Calculated properties

Cd(OH)2 [Cm] | r²SCAN | energy above hull 0.0 meV/atom | cohesive energy 3.44 eV/atom | density 4.87 g/cm³ [experimental value: density = 4.908 g/cm³ (γ, monoclinic Im, powder, X-ray density)]
lithium thiocyanate [Pnma] | r²SCAN | energy above hull 122 meV/atom | cohesive energy 4.68 eV/atom | density 1.79 g/cm³
Ag2RbBr2Cl [P2_1/m] | r2SCAN+rVV10 | energy above hull 47 meV/atom | cohesive energy 2.91 eV/atom | density 4.76 g/cm³
PaTl2RbTe4 [P2/m] | r2SCAN+rVV10 | energy above hull 50 meV/atom | cohesive energy 3.58 eV/atom | density 6.76 g/cm³ | formation energy with spin-orbit coupling -0.760 eV/atom
SnCs2Te2Se [C2/m] | r2SCAN+rVV10 | energy above hull 4 meV/atom | cohesive energy 3.08 eV/atom | density 4.50 g/cm³ | formation energy with spin-orbit coupling -0.954 eV/atom
Na4PdP2S8 [P-1] | r²SCAN | energy above hull 0.0 meV/atom | cohesive energy 3.47 eV/atom | density 2.53 g/cm³
AgCoSe2 [R-3m] | r²SCAN | energy above hull 16 meV/atom | cohesive energy 3.41 eV/atom | density 6.72 g/cm³
V2HoK2RbO8 [P-3m1] | r²SCAN (remark: 4f levels left out) | energy above hull 0.0 meV/atom | density 4.01 g/cm³
LaBaLiSe3 [Cmcm] | r2SCAN+rVV10 | energy above hull 0.0 meV/atom | cohesive energy 4.84 eV/atom | density 5.05 g/cm³
selenium tetrafluoride [P2_12_12_1] | r2SCAN+rVV10 | energy above hull 0.0 meV/atom | cohesive energy 3.08 eV/atom | density 3.54 g/cm³
C12H10N2S2 [P2_1] | r2SCAN+rVV10 | energy above hull 268 meV/atom | cohesive energy 4.98 eV/atom | density 1.46 g/cm³
Ti8LiO16 [P1] | r2SCAN+U | energy above hull 20 meV/atom | density 4.07 g/cm³
Ba2Bi2O2Te3 [C2/m] | r2SCAN+rVV10 | energy above hull 0.0 meV/atom | cohesive energy 4.11 eV/atom | density 6.82 g/cm³ | formation energy with spin-orbit coupling -1.518 eV/atom
PbVO5SeF [Pbca] | r²SCAN | energy above hull 0.0 meV/atom | cohesive energy 4.64 eV/atom | density 5.56 g/cm³ | formation energy with spin-orbit coupling -1.810 eV/atom [experimental value: PbVO5SeF (orthorhombic): density = 5.563 g/cm³ (calculated from X-ray cell)]
OsCuBr6 [C2/m] | r2SCAN+rVV10 | energy above hull 17 meV/atom | cohesive energy 2.98 eV/atom | density 5.66 g/cm³ | formation energy with spin-orbit coupling -0.282 eV/atom
CoSeCl [P3m1] | r2SCAN+rVV10 | energy above hull 73 meV/atom | cohesive energy 3.65 eV/atom | density 5.06 g/cm³
C10H24Br3HgN [P-1] | r2SCAN+rVV10 | energy above hull 62 meV/atom | cohesive energy 3.91 eV/atom | density 2.52 g/cm³ | formation energy with spin-orbit coupling -0.237 eV/atom
Li2Ca2US6 [C2/m] | r²SCAN | energy above hull 64 meV/atom | cohesive energy 4.55 eV/atom | density 3.44 g/cm³ | formation energy with spin-orbit coupling -1.796 eV/atom
NpMnLi2S4 [P2/m] | r²SCAN | energy above hull 12 meV/atom | cohesive energy 4.37 eV/atom | density 4.71 g/cm³ | formation energy with spin-orbit coupling -1.551 eV/atom
Ag2Ru2La7 [Imm2] | r²SCAN | energy above hull 77 meV/atom | cohesive energy 4.39 eV/atom | density 7.10 g/cm³
gamma-ammonium bromide | r2SCAN+rVV10 | energy above hull 0.0 meV/atom | cohesive energy 3.20 eV/atom | density 2.52 g/cm³ [experimental value: NH4Br (solid, Pm-3m): density = 2.4314 g/cm³ (300 K, cubic)]
C7H6Cl3NO3 [P2_12_12_1] | r2SCAN+rVV10 | energy above hull 260 meV/atom | cohesive energy 4.65 eV/atom | density 1.89 g/cm³
PtCdCl6 [P-31c] | r2SCAN+rVV10 | energy above hull 0.0 meV/atom | cohesive energy 2.90 eV/atom | density 4.36 g/cm³ | formation energy with spin-orbit coupling -0.995 eV/atom
Pb5Sb2S8 [P-3m1] | r2SCAN+rVV10 | energy above hull 51 meV/atom | cohesive energy 3.56 eV/atom | density 6.67 g/cm³ | formation energy with spin-orbit coupling -0.431 eV/atom [experimental value: Pb5Sb2S8 (geocronite, P21/m): density = 6.4 g/cm³]